Calculated properties

A Fe(i) center in Zr0.3333O0.6667 glass (mean over sites) was studied in hybrid DFT (HSE06) (remark: this method missed its lab check; a learned potential made the glass), where its vertical level above valence band (charge +4 to +3) equals 1.93 eV, its vertical level below conduction band (charge +4 to +3) equals 3.27 eV, its vertical level above valence band (charge +3 to +2) equals 3.18 eV, its vertical level below conduction band (charge +3 to +2) equals 2.03 eV, its vertical level above valence band (charge +2 to +3) equals 0.71 eV and its vertical level below conduction band (charge +2 to +3) equals 4.50 eV.